First-principles data

CeMg2Si2-type BaPd₂As₂ | r2SCAN meta-GGA | cell volume V 111.5 Å³ | number of atoms in the cell 5 | volume per atom 22.30 Å³